Computed values

## KPO$_2$F$_2$ (No. 62)
PBE0 results
theoretical least direct gap: 8.02 eV
density: 2.35 g/cm³
energy above competing phases: 6 meV/atom

## HfTi2S6 (R-3)
HSE results
theoretical least direct gap: 1.62 eV

## Nb (No. 229), (001) biaxial strain, ε$_∥$ = +1.5%, ε$_⊥$ = 0
GGA-PBEsol results
mean distance to the nearest neighbour: 2.864 Å
shortest distance from Nb to its first shell of neighbours: 2.864 Å
longest distance from Nb to its first shell of neighbours: 2.864 Å

## ThNCl (No. 129)
r2SCAN+D4 results
density: 8.07 g/cm³
energy above competing phases: -323 meV/atom